First-principles data

With r²SCAN, we obtain for monoclinic CaCu₂ (space group C2/m) a mean Bader charge (Ca) of 1.34 e and a mean Bader charge (Cu) of -0.67 e. With r²SCAN, we obtain for trigonal Ba₃Nb₂O₉Zn (space group P3̄m1) a mean Bader charge (Ba) of 1.59 e, a mean Bader charge (Zn) of 1.39 e, a mean Bader charge (Nb) of 2.80 e and a mean Bader charge (O) of -1.31 e. With r²SCAN, we obtain for Ta3SnC2 (space group P63/mmc) a mean Bader charge (Ta) of 1.53 e, a mean Bader charge (Sn) of -0.60 e and a mean Bader charge (C) of -1.99 e. With r²SCAN, we obtain for trigonal Cu₄Pd₇Sn (space group P3̄m1) a mean Bader charge (Pd) of -0.26 e, a mean Bader charge (Cu) of 0.24 e and a mean Bader charge (Sn) of 0.87 e. With r²SCAN, we obtain for tetragonal La₂Si₂Y (space group P4/mbm) a mean Bader charge (La) of 1.28 e, a mean Bader charge (Y) of 1.21 e and a mean Bader charge (Si) of -1.88 e. With r²SCAN, we obtain for Sr4AgAu2 (space group Cm) a mean Bader charge (Sr) of 1.23 e, a mean Bader charge (Ag) of -1.48 e and a mean Bader charge (Au) of -1.72 e. With r²SCAN, we obtain for Cu5Ag (space group Pmmm) a mean Bader charge (Cu) of 0.02 e and a mean Bader charge (Ag) of -0.12 e. With r²SCAN, we obtain for Te2O5 (space group P21) a mean Bader charge (Te) of 3.00 e and a mean Bader charge (O) of -1.20 e. With r²SCAN, we obtain for cubic Cu₃Nd₃Sb₄ (space group I4̄3d) a mean Bader charge (Nd) of 1.56 e, a mean Bader charge (Cu) of -0.40 e and a mean Bader charge (Sb) of -0.87 e. Calculations on orthorhombic Li₂PtS₂ (space group Immm) with r²SCAN yield a mean Bader charge (Li) of 0.90 e, a mean Bader charge (Pt) of 0.03 e and a mean Bader charge (S) of -0.91 e. With r²SCAN, we obtain for Li2CrO4 (space group R-3) a mean Bader charge (Li) of 0.91 e, a mean Bader charge (Cr) of 2.22 e and a mean Bader charge (O) of -1.01 e. With r²SCAN, we obtain for monoclinic C₅OZr₆ (space group C2/m) a mean Bader charge (Zr) of 2.00 e, a mean Bader charge (C) of -2.10 e and a mean Bader charge (O) of -1.48 e.